First-principles data

At the r²SCAN+U level, MnCa₂SbO₆ in P1̄, triclinic (at T = 300 K) shows a lattice thermal conductivity (a) of 5.2 W/(m K), a lattice thermal conductivity (b) of 4.9 W/(m K) and a lattice thermal conductivity (c) of 6.2 W/(m K).

At the r²SCAN + spin-orbit coupling level, LaYCrN4 in P21/m shows a r2SCAN gap with the coupling of 1.65 eV.

At the r²SCAN+rVV10 shifted to the HSE06 gap level, NpCl6 in R-3 shows a refractive index at long wavelengths of 2.14, an electronic permittivity of 4.56, a refractive index at 589 nm of 2.38, a birefringence at long wavelengths of 0.013, a birefringence at 589 nm of 0.014 and an onset of direct absorption at 1 per μm of 2.71 eV.

At the r²SCAN + spin-orbit coupling level, C15 Co₂Zr in Fd3̄m, cubic shows an orbital moments (spins along a, Zr) of -0.015 μB and an orbital moments (spins along a, Co) of 0.072 μB.

At the r2SCAN meta-GGA level, Ga₃Au₄MgBa₂ in P4̄m2, tetragonal shows a states at Fermi level with spin-orbit coupling of 0.66 per eV per atom.

At the r²SCAN+rVV10 level, AuPS₂ in Pm, monoclinic shows a formation energy of -0.14 eV per atom.

At the GW (G₀W₀@HSE06) level, ordered Cd₀.₅Zn₀.₅Te in R3m, rhombohedral shows a calculated band gap of 2.03 eV.

According to MACE-MPA-0 (machine-learned potential), PdRhO₂ delafossite has a volume of 12.6 Å³ per atom.

At the r²SCAN shifted to the HSE06 gap + spin-orbit coupling level, C₆H₁₈I₆N₂Pb in P2₁/c, monoclinic shows a refractive index at 589 nm (at 37° from a) of 2.18, a refractive index at 589 nm (along b) of 2.24 and a refractive index at 589 nm (at 46° from c) of 2.30.

According to r²SCAN + spin-orbit coupling, LaTeF in P6₃/mmc, hexagonal (remark: The undoped crystal's own electrons and holes change the coefficient by 10 μV/K or more up to 10¹⁸ per cm³ at 900 K, and the second set's often at heavier doping and lower temperature too. Those values hang on the gap, and on giving electrons and holes the same relaxation time. r2SCAN usually makes a gap too narrow. HSE06 gives these bands a gap of 1.36 eV) has a undoped conductivity over relaxation time (600 K) of 0.00014 ×10¹⁸ per Ω m s and a undoped conductivity over relaxation time (900 K) of 0.0069 ×10¹⁸ per Ω m s.

At the r²SCAN+D3(BJ)-ATM level, ScGaWO6 in P-31c shows a volume of 10.7 Å³ per atom.

According to r2SCAN meta-GGA, Fe₄ScP₁₂ in Im3̄, cubic has an absorption of a small sphere in water (400 to 700 nm) of 6.3 μm²/μm³ and an absorption of a small sphere in water (700 to 1350 nm) of 2.2 μm²/μm³.

At the r²SCAN+rVV10 level, Cs2Cu2GeBr6 in C2/m shows an electron density of states mass of 0.24 m_e, an effective density of conduction states at 300 K of 2.9e+18 per cm³, a distance to the next conduction band of 2.11 eV, a hole mass of 2.0 m_e, a hole density of states mass of 3.8 m_e and an effective density of valence states at 300 K of 1.9e+20 per cm³.

At the r²SCAN+rVV10 level, BaIrGeBi in P4/nmm shows a states at the Fermi level per eV per atom of its element (Ba 5d) of 0.35, a states at the Fermi level per eV per atom of its element (Ir 5d) of 0.15, a states at the Fermi level per eV per atom of its element (Ge 4s) of 0.004, a states at the Fermi level per eV per atom of its element (Ge 4p) of 0.16, a states at the Fermi level per eV per atom of its element (Bi 6s) of 0.029 and a states at the Fermi level per eV per atom of its element (Bi 6p) of 0.45.

According to DD-RSH-CAM, Te vacancy in Ga2Te3 in Cc (site 4a at 0.13 0.42 0.36) (remark: further charges may be stable) has a transition level above valence band (0/-2) of 1.10 eV and a transition level below conduction band (0/-2) of 0.39 eV.

At the r²SCAN+rVV10 with HSE06 band edges level, Se vacancy in Er2MgSe4 in Fd-3m (in the growth that favours it most) (remark: further charges may be stable) shows a formation energy with Fermi level at valence band top (charge +2) of -1.40 eV, a formation energy with Fermi level at valence band top (charge +1) of 0.47 eV and a formation energy with Fermi level at valence band top (charge 0) of 2.36 eV.